CuAuAs₂Te₂ (P2₁/c) was studied in r2SCAN+rVV10, where its magnetic moment equals 0.00 μB per formula unit.